{"compound": "AlB2-type BaGa2", "space_group": "P6/mmm", "method": "SevenNet-0 (machine-learned potential)", "conventional cell volume [Å³]": 89.23, "number of formula units Z": 1}
{"compound": "copper tantalum oxide CuTa2O6", "space_group": "P1", "method": "r²SCAN", "volume of the unit cell [Å³]": 108.9, "number of formula units Z": 1, "volume per atom [Å³]": 12.10}
{"compound": "calcium iridium germanide CaIr2Ge2", "space_group": "I4/mmm", "method": "r²SCAN", "unit cell volume (10 atoms) [Å³]": 179.2, "volume per atom [Å³]": 17.92}
{"compound": "MgPdPt intermetallic", "space_group": "Imm2", "method": "r²SCAN", "conventional cell volume (6 atoms) [Å³]": 93.12}
{"compound": "cesium potassium rhodium chloride Cs2KRhCl6", "space_group": "Fm-3m", "method": "r²SCAN", "cell volume V (40 atoms) [Å³]": 1207}
{"compound": "strontium iron niobium oxide Sr2FeNbO6", "space_group": "Fm-3m", "method": "GGA-PBEsol", "remark": "not the ground state; doubtful: two programs disagree under PBEsol", "volume of the conventional unit cell [Å³]": 489.2, "number of formula units Z": 4}
{"compound": "MgScPtCu intermetallic", "space_group": "F-43m", "method": "HISS", "cell volume V [Å³]": 264.5, "number of atoms in the cell": 16}
{"compound": "Li2O", "space_group": "Fm-3m", "method": "LAK", "unit cell volume [Å³]": 93.61, "number of atoms in the cell": 12}
{"compound": "francium gallium oxide FrGaO2", "space_group": "I-42d", "method": "r²SCAN0", "unit cell volume (16 atoms) [Å³]": 291.9}
{"compound": "SnMg2SiAs4", "space_group": "C2", "method": "MACE-MPA-0 (machine-learned potential)", "volume of the conventional unit cell (32 atoms) [Å³]": 835.6, "volume per atom [Å³]": 26.11}
{"compound": "FeCo2Ni2Pt intermetallic", "space_group": "Cm", "method": "PET-OMat-S (machine-learned potential)", "unit cell volume [Å³]": 284.4, "number of atoms in the cell": 24}
{"compound": "ScYCSe", "space_group": "P63mc", "method": "r²SCAN+rVV10+SOC", "volume of the unit cell [Å³]": 145.4, "number of formula units Z": 2}
{"compound": "radium strontium hafnium oxide RaSrHf2O6", "space_group": "Cmcm", "method": "GGA-PBEsol", "unit cell volume (40 atoms) [Å³]": 569.2}
{"compound": "low quartz (SiO2)", "method": "PET-OMat-S (machine-learned potential)", "unit cell volume (9 atoms) [Å³]": 119.6, "volume per atom [Å³]": 13.29}
{"compound": "Ti2MoCo", "space_group": "Fm-3m", "method": "EAM (force field)", "unit cell volume [Å³]": 250.9, "number of formula units Z": 4}
{"compound": "AlPO4-31", "space_group": "R-3", "method": "r²SCAN", "cell volume (hexagonal axes) [Å³]": 1905, "number of formula units Z": 18}
{"compound": "PdNi2Al intermetallic", "space_group": "P4/mmm", "method": "HISS", "remark": "doubtful: the cell isn't fully relaxed", "volume of the conventional unit cell (4 atoms) [Å³]": 49.86}
{"compound": "CaInCuS3", "space_group": "Cmcm", "method": "BEEF-vdW", "volume of the conventional unit cell [Å³]": 491.6, "number of atoms in the cell": 24}
{"compound": "Sr(OH)F·2H2O", "space_group": "Cmc21", "method": "r²SCAN+rVV10", "unit-cell volume [Å³]": 349.6, "number of atoms in the cell": 40}
{"compound": "orthorhombic CaCl2", "space_group": "Pnnm", "method": "PET-OMat-S (machine-learned potential)", "volume of the conventional unit cell (6 atoms) [Å³]": 174.8}
{"compound": "lithium ruthenium oxide LiRuO3", "space_group": "R-3c", "method": "r²SCAN", "unit cell volume (hexagonal axes, 30 atoms) [Å³]": 288.7}
{"compound": "MnSTe", "space_group": "F-43m", "method": "r²SCAN", "unit-cell volume [Å³]": 927.5, "number of atoms in the cell": 48}
{"compound": "cesium gallium oxide CsGaO2", "space_group": "C2/c", "method": "r²SCAN", "volume of the conventional unit cell (Z = 4) [Å³]": 345.1}
{"compound": "manganese ruthenium platinum arsenide Mn2RuPtAs2", "space_group": "Pmn21", "method": "MACE-MPA-0 (machine-learned potential)", "cell volume (Z = 2) [Å³]": 186.9}
{"compound": "Rb4H4TeS3", "space_group": "Cm", "method": "r²SCAN+D3(BJ)", "unit cell volume (24 atoms) [Å³]": 608.6}
{"compound": "HfZrO4", "space_group": "I41md", "method": "MACE-MPA-0 (machine-learned potential)", "unit cell volume (24 atoms) [Å³]": 312.8}
{"compound": "Fe4Pt3Mn intermetallic", "space_group": "C2/m", "method": "r²SCAN", "unit cell volume (16 atoms) [Å³]": 221.4}
{"compound": "lithium platinum fluoride Li2PtF6", "space_group": "P42/mnm", "method": "r²SCAN", "volume of the conventional unit cell [Å³]": 194.9, "number of formula units Z": 2, "volume per atom [Å³]": 10.83}
{"compound": "Pd7Ge3Si", "space_group": "P-6m2", "method": "SevenNet-l3i5 (machine-learned potential)", "unit cell volume [Å³]": 173.8, "number of atoms in the cell": 11}
{"compound": "WRu2 intermetallic", "space_group": "I4/mmm", "method": "GGA-PBE", "unit-cell volume [Å³]": 88.35, "number of formula units Z": 2, "volume per atom [Å³]": 14.73}
{"compound": "CaZnSiO4·H2O", "space_group": "Cc", "method": "r²SCAN+rVV10", "volume of the conventional unit cell [Å³]": 422.4, "number of atoms in the cell": 40}
{"compound": "Ir3CoSb4Se4", "space_group": "R3", "method": "r²SCAN", "volume of the conventional unit cell (hexagonal axes) [Å³]": 707.9, "number of atoms in the cell": 36, "volume per atom [Å³]": 19.66}